- Sr2MgTe3 (space group Pnma): r2SCAN+rVV10 field gradient Vzz (Mg) -0.122 ×10²¹ V/m², field gradient's asymmetry (Mg) 0.19, quadrupole coupling size (Mg) 0.589 MHz, highest NQR line (Mg) 0.175 MHz
- amorphous Mo72Ti16Ta12: r2SCAN (remark: a learned potential made the glass; some cells are partly ordered) density 9.90 g/cm³
- NiAs-type AlAs (space group P63/mmc, hexagonal): r2SCAN phonon-limited resistivity at 300 K along the best direction in r2SCAN, with any correction for spin-orbit coupling 29.29 μΩ cm
- OsPr2NaO6 (space group P21/c, monoclinic): r2SCAN (remark: 4f levels left out) calculated least direct gap 1.50 eV, calculated band gap with spin-orbit coupling 1.31 eV
- RbB3O5 (space group P212121, orthorhombic): r2SCAN energy above hull 1 meV/atom, cohesive energy 6.30 eV/atom, density 2.86 g/cm³
- AlInP2 (001) [zincblende (100)]/AlAs (100) heterojunction, lattice match 2: HSE06 (remark: not checked against measurements) valence offset (film less substrate) -0.13 eV, conduction offset (film less substrate) 0.07 eV
- Sc6O3N2 (space group C2/m, monoclinic): HSE06 density of states within about 0.4 eV of the Fermi level 0.296 states/eV per atom
- Ag2Sr3Si4 (space group C2/m, monoclinic): r2SCAN wavelength (dip in reflectance) 530 nm, reflectance (dip in reflectance) 36 %
- ordered SrAg3In0.5Ga0.5 (space group C2/m, monoclinic): r2SCAN calculated band gap 0.00 eV
- Zn2Sr2As3 (space group C2/m, monoclinic), neutral Sr vacancy (VSr), under Sr-rich conditions, 4i site with fractional coordinates 0.23, 0, 0.84: r2SCAN unrelaxed formation energy 3.47 eV, change of net moment 0.0 μB
- Be3ZnTe4 (space group P-43m, cubic), Te-on-Zn antisite (TeZn): r2SCAN with HSE06 band edges emission width at 300 K (hole capture at charge -1) 0.48 eV
- olivine-type Mg2SiS4 (space group Pnma), P on Si's site, in the growth that favours it most: r2SCAN with HSE06 band edges formation energy with Fermi level in mid gap 0.78 eV
- Re4WTi5 (space group P4/mmm, tetragonal), pressure: 4 GPa: HSE06 volume 14.8 Å³/atom
- In2YGeTe4 (space group P2/m, monoclinic): r2SCAN+rVV10 wavelength (dip in reflectance) 530 nm, reflectance (dip in reflectance) 47 %
- NbWNi14 (space group P4/mmm): r2SCAN mean Bader basin volume (Nb) 11.8 Å³, mean Bader basin volume (W) 13.2 Å³, mean Bader basin volume (Ni) 11.0 Å³
- Nb8Ru (space group I4/mmm): r2SCAN reflectance (450 nm) 60 %, reflectance (550 nm) 64 %, reflectance (633 nm) 64 %, reflectance (650 nm) 64 %
- Ta3Mn3Ir3Al2Tl (space group Imm2): SevenNet-0 (machine-learned potential) transverse speed of sound in a polycrystal 1.566 km/s, elastic Debye temperature 213.0 K
- Ru5CoNi2 (space group I4/mmm), at 4 GPa: OFR2 magnetic moment 0.22 μB/atom
- NiRb4F6 (space group R-3c, rhombohedral): r2SCAN+U site moments (Ni) 1.75 μB, site moments (F) 0.03 μB
- HgPdP2O7 (space group C2/c), at 300 K: r2SCAN isochoric heat capacity 1.99 MJ/(m³ K)
- V(110) on Hf-ended SrHfO3(010) (orthorhombic perovskite structure): r2SCAN+rVV10 (remark: this method failed a lab check: a work of adhesion's change between two substrates) work of separation 2.04 J/m², work of adhesion (at most twice the metal's surface energy) 2.04 J/m², contact angle 108 degrees
- AlPtNb6 (space group Pm-3, cubic): r2SCAN colour CIELAB (L*) 84, colour CIELAB (a*) 1, colour CIELAB (b*) 1, colour CIELAB (C*) 1
- GaIn2Y8 (space group C2/m, monoclinic): r2SCAN field gradient Vzz (In) 6.28 ×10²¹ V/m², field gradient's asymmetry (In) 0.33, quadrupole coupling size (In) 117 MHz, highest NQR line (In) 19.4 MHz, field gradient Vzz (Ga) 2.38 ×10²¹ V/m², field gradient's asymmetry (Ga) 0.03
- CuTe (space group C2/m): r2SCAN reflectance (450 nm) 35 %, reflectance (550 nm) 40 %, reflectance (633 nm) 42 %, reflectance (650 nm) 42 %